Computed values

According to HSE06, Sb2SeS2 (Pnma) (carriers: electrons) has an effective mass m* of electrons along the axis of smallest mass from the HSE06 hybrid functional of 0.20 mₑ, a maximum eigenvalue of the electron effective mass tensor at the HSE06 level of 1.55 mₑ, an assured HSE06 electron DOS effective mass of 0.94 mₑ, a HSE06 Fermi surface complexity factor for electrons of 3, an assured electron complexity factor (HSE06) of 3 and a minimum vertical separation between the two lowest conduction bands near the CBM (HSE06) of 0.00 eV.